Computed values

| Compound | Space group | Theory | Remark | Result |
|---|---|---|---|---|
| Rb2BaTa2O7 | I4/mmm | DFT-r2SCAN | - | total magnetic moment per formula unit 0.00 μB |
| KCuZrTe3 | #63 | DFT-r2SCAN | - | magnetic moment per formula unit 0.00 μB |
| Pd5PtBi4 | Pmm2 | DFT-r2SCAN | - | net magnetic moment 0.00 μB per formula unit |
| Co4Al3Ni3 | #156 | DFT-r2SCAN | another spin order may be lower | net magnetic moment 8.10 μB per formula unit |
| CrSn3 | #139 | HISS | another spin order may be lower | magnetic moment 4.43 μB/formula unit |
| FeNiB2 | Amm2 | DFT (LDA) | - | magnetic moment 0.44 μB per formula unit |
| Sr2Pt(OH)8 | #14 | DFT-HSE06 | - | magnetic moment 0.00 μB per formula unit |
| Ba2Al2GeSi | #187 | r²SCAN+rVV10 | - | total magnetic moment 0.00 μB per formula unit |
| Li3SCl | #26 | DFT-r2SCAN | - | net moment 0.00 μB/formula unit |
| SrCu3Ga2 | #63 | DFT-r2SCAN | - | magnetic moment per formula unit 0.00 μB |
| MgCoMo4O8 | #216 | r²SCAN+U | - | M_tot per f.u. 0.00 μ_B |
| La2FeAlO6 | Fm-3m | WC | not the ground state | magnetic moment 3.43 μB per formula unit |
| GaPO4 | P21/c | DFT-HSE06 | - | magnetic moment 0.00 μB per formula unit |
| TiTa2V3 | #166 | DFT-PBE | - | net magnetic moment 0.00 μB per formula unit |
| CsCuMo3O10 | P21/m | r²SCAN+U | - | net magnetic moment 0.00 μB per formula unit |
| TaNb2Sn | #131 | DFT-PBE | - | total magnetic moment 0.00 μB per formula unit |
| NaH | Fm-3m | r²SCAN+rVV10 | - | total magnetic moment 0.00 μB per formula unit |
| NbIrCo4 | #216 | DFT (LDA) | - | total spin moment per formula unit 5.32 μB |
| La16TcO16Se3S8 | Cm | DFT-r2SCAN | - | total magnetic moment per formula unit 0.00 μB |
| BiAlSe3 | Ama2 | r²SCAN+rVV10 | - | magnetic moment 0.00 μB/formula unit |
| Re8OsIr | #38 | DFT-r2SCAN | - | magnetic moment 0.00 μB/formula unit |
| FeRhO2(OH)2 | #160 | r²SCAN+rVV10 | - | total magnetic moment 0.00 μB/formula unit |
| Ag4TiS4 | #121 | r²SCAN+rVV10 | - | magnetic moment 0.00 μB per formula unit |
| CrSiTeO7 | P1 | r²SCAN+rVV10 | - | magnetic moment per formula unit 0.00 μB |